revTPSS gives cubic perovskite strontium metagermanate a volume of the conventional unit cell of 56.73 Å³, a number of formula units Z of 1 and a volume per atom of 11.35 Å³.
r2SCAN predicts that La2YPt2 (#148) has a unit cell volume (hexagonal axes) of 1207 Å³ and a number of formula units Z of 9.
r2SCAN gives LiNd6O4(BO3)3F2 (#15) a unit cell volume (Z = 4) of 1316 Å³ and a volume per atom of 13.16 Å³.
PBEsol gives TiVN2 (#166) a unit cell volume (hexagonal axes) of 106.2 Å³ and a number of formula units Z of 3.
LDA gives Sc3InN4 (#221) a unit cell volume of 90.33 Å³ and a number of formula units Z of 1.
PBE predicts that Er2Ir3PtSi4 (P-4m2) has a cell volume V (10 atoms) of 167.6 Å³.
PBEsol gives B-type Sc2O3 (C2/m) a unit-cell volume (Z = 6) of 327.1 Å³.
r2SCAN gives Pr2NiRu (#11) a cell volume (8 atoms) of 184.4 Å³.
r2SCAN+rVV10 gives trigonal barium silicide (#164) a cell volume (3 atoms) of 75.66 Å³.
PET-OMAD-S (machine-learned potential) predicts that cubic Ag2O (Pn-3m) has a volume of the unit cell (Z = 2) of 104.5 Å³.
GFN1-xTB (tight binding) predicts that InGaP2 (R3m) has a volume of the unit cell (hexagonal axes) of 578.9 Å³ and a number of formula units Z of 6.
r2SCAN predicts that BaCdBiF (#129) has a unit-cell volume (Z = 2) of 215.7 Å³.
PBE predicts that Cd3B2Ge3C2 (#187) has a unit-cell volume (10 atoms) of 159.9 Å³.
BEEF-vdW predicts that YRuSi (#129) has a unit cell volume of 115.6 Å³ and a number of formula units Z of 2.
PET-OMat-S (machine-learned potential) gives Tl3VSe4 (#217) a cell volume of 495.4 Å³ and a number of formula units Z of 2.
r2SCAN gives K3Sb(NO3)3F3 (#36) a unit cell volume of 1140 Å³ and a number of atoms in the cell of 76.
r2SCAN predicts that NbRh (#51) has a unit cell volume of 62.91 Å³, a number of formula units Z of 2 and a volume per atom of 15.73 Å³.
PET-OMat-S (machine-learned potential) predicts that RbSbTe2 (R3m) has a cell volume (hexagonal axes) of 463.1 Å³ and a number of atoms in the cell of 12.
PBEsol predicts that TiTaNbSi6 (P2) has a unit cell volume (Z = 1) of 127.6 Å³.
r2SCAN predicts that Mo2AsP2 (Cm) has a cell volume V (20 atoms) of 326.3 Å³.
r2SCAN predicts that Ba9TiTa8O27 (#123) has a volume of the conventional unit cell of 613.4 Å³, a number of atoms in the cell of 45 and a volume per atom of 13.63 Å³.
MACE-MPA-0 (machine-learned potential) predicts that MgSc4P4O (#215) has a unit-cell volume of 191.4 Å³ and a number of formula units Z of 1.
LDA gives TaNbC2 (#123) a unit-cell volume of 43.75 Å³ and a number of formula units Z of 1.
r2SCAN predicts that Co5NiPt3 (P31m) has a unit-cell volume of 113.2 Å³, a number of atoms in the cell of 9 and a volume per atom of 12.57 Å³.